First-principles data

Q: What does r2SCAN+rVV10 give for orthorhombic La₅Co₂Te₂ (Cmcm, No. 63)?
A: The mean Bader basin volume (La) is 27.3 Å³, the mean Bader basin volume (Co) is 22.4 Å³ and the mean Bader basin volume (Te) is 39.5 Å³.

Task: estimate the r2SCAN+rVV10 result for orthorhombic La₃Sb₂S (Immm, No. 71).
Answer: mean Bader basin volume (La) 24.0 Å³, mean Bader basin volume (Sb) 42.8 Å³ and mean Bader basin volume (S) 32.1 Å³

Q: What does r2SCAN+U+rVV10 give for orthorhombic CoMoSeO₆ (P2₁2₁2, No. 18)?
A: The mean Bader basin volume (Co) is 9.3 Å³, the mean Bader basin volume (Mo) is 10.1 Å³, the mean Bader basin volume (Se) is 12.1 Å³ and the mean Bader basin volume (O) is 13.0 Å³.

Task: estimate the r2SCAN result for orthorhombic La₂Zn₃Ge (Pmm2, No. 25).
Answer: mean Bader basin volume (La) 24.4 Å³, mean Bader basin volume (Zn) 21.8 Å³ and mean Bader basin volume (Ge) 26.5 Å³

Q: What does r2SCAN+U give for NiInPuO6 (P-31c)?
A: The mean Bader basin volume (Ni) is 8.6 Å³, the mean Bader basin volume (In) is 11.8 Å³, the mean Bader basin volume (Pu) is 12.8 Å³ and the mean Bader basin volume (O) is 12.7 Å³.

Q: What does r2SCAN give for tetragonal Ta₄AlB (P4/mcc, No. 124)?
A: The mean Bader basin volume (Ta) is 16.6 Å³, the mean Bader basin volume (Al) is 13.1 Å³ and the mean Bader basin volume (B) is 11.3 Å³.

Q: What does r2SCAN+rVV10 give for LiRh(IO3)4 (P-1)?
A: The mean Bader basin volume (Li) is 3.0 Å³, the mean Bader basin volume (Rh) is 11.9 Å³, the mean Bader basin volume (I) is 15.9 Å³ and the mean Bader basin volume (O) is 14.3 Å³.

Q: What does r2SCAN give for tetragonal Ba₂SrCaPt (P4/mmm, No. 123)?
A: The mean Bader basin volume (Ba) is 39.1 Å³, the mean Bader basin volume (Sr) is 67.7 Å³, the mean Bader basin volume (Ca) is 34.2 Å³ and the mean Bader basin volume (Pt) is 50.1 Å³.

Task: estimate the r2SCAN result for monoclinic Sr₂Pd₆AuSb (C2/m, No. 12).
Answer: mean Bader basin volume (Sr) 19.4 Å³, mean Bader basin volume (Pd) 21.9 Å³, mean Bader basin volume (Au) 25.2 Å³ and mean Bader basin volume (Sb) 23.2 Å³

Q: What does r2SCAN give for orthorhombic Nb₆Mo₅Ga (Immm, No. 71)?
A: The mean Bader basin volume (Nb) is 15.2 Å³, the mean Bader basin volume (Mo) is 18.4 Å³ and the mean Bader basin volume (Ga) is 16.9 Å³.

Q: What does r2SCAN+U give for monoclinic Ni₄O(PO₄)₂ (P2₁/c, No. 14)?
A: The mean Bader basin volume (Ni) is 9.4 Å³, the mean Bader basin volume (P) is 2.8 Å³ and the mean Bader basin volume (O) is 12.6 Å³.

Task: estimate the r2SCAN+rVV10 result for monoclinic Tl₃La₂MnS₆ (C2/m, No. 12).
Answer: mean Bader basin volume (Tl) 29.9 Å³, mean Bader basin volume (La) 21.2 Å³, mean Bader basin volume (Mn) 11.2 Å³ and mean Bader basin volume (S) 28.4 Å³

Q: What does r2SCAN+rVV10 give for rhombohedral Ba₈Bi₃AsBr₄ (R3̄m, No. 166)?
A: The mean Bader basin volume (Ba) is 31.4 Å³, the mean Bader basin volume (Bi) is 60.0 Å³, the mean Bader basin volume (As) is 50.5 Å³ and the mean Bader basin volume (Br) is 45.0 Å³.

Q: What does r2SCAN give for monoclinic MoRhPd₄ (P2/m, No. 10)?
A: The mean Bader basin volume (Mo) is 13.4 Å³, the mean Bader basin volume (Rh) is 15.0 Å³ and the mean Bader basin volume (Pd) is 15.0 Å³.

Task: estimate the r2SCAN result for SrIn3 (Pmmn).
Answer: mean Bader basin volume (Sr) 21.8 Å³ and mean Bader basin volume (In) 31.8 Å³

Q: What does r2SCAN+rVV10 give for MgBeTe2 (I-42d)?
A: The mean Bader basin volume (Mg) is 7.5 Å³, the mean Bader basin volume (Be) is 3.1 Å³ and the mean Bader basin volume (Te) is 49.5 Å³.

Q: What does r2SCAN give for rhombohedral LaYRu₄ (R3m, No. 160)?
A: The mean Bader basin volume (La) is 19.4 Å³, the mean Bader basin volume (Y) is 14.5 Å³ and the mean Bader basin volume (Ru) is 19.1 Å³.

Task: estimate the r2SCAN result for rhombohedral TaMo₂Fe₉ (R3̄m, No. 166).
Answer: mean Bader basin volume (Ta) 16.0 Å³, mean Bader basin volume (Mo) 15.8 Å³ and mean Bader basin volume (Fe) 12.0 Å³

Q: What does r2SCAN give for orthorhombic Ba₈Ag₂Au₃ (Cmmm, No. 65)?
A: The mean Bader basin volume (Ba) is 35.5 Å³, the mean Bader basin volume (Ag) is 52.5 Å³ and the mean Bader basin volume (Au) is 44.7 Å³.

Q: What does r2SCAN give for tetragonal Sc₂ZrAl (I4̄m2, No. 119)?
A: The mean Bader basin volume (Sc) is 15.0 Å³, the mean Bader basin volume (Zr) is 25.9 Å³ and the mean Bader basin volume (Al) is 30.2 Å³.

Q: What does r2SCAN give for SrPd6Cu6 (Immm)?
A: The mean Bader basin volume (Sr) is 15.9 Å³, the mean Bader basin volume (Pd) is 17.0 Å³ and the mean Bader basin volume (Cu) is 12.0 Å³.

Task: estimate the r2SCAN result for orthorhombic Y₃AlGe₂ (Pnma, No. 62).
Answer: mean Bader basin volume (Y) 18.2 Å³, mean Bader basin volume (Al) 17.6 Å³ and mean Bader basin volume (Ge) 34.5 Å³

Q: What does r2SCAN+U give for RaCoO3 (P63/mmc)?
A: The mean Bader basin volume (Ra) is 25.7 Å³, the mean Bader basin volume (Co) is 6.6 Å³ and the mean Bader basin volume (O) is 12.6 Å³.

Task: estimate the r2SCAN result for hexagonal ScAuAl (P6̄2c, No. 190).
Answer: mean Bader basin volume (Sc) 11.2 Å³, mean Bader basin volume (Au) 33.0 Å³ and mean Bader basin volume (Al) 11.0 Å³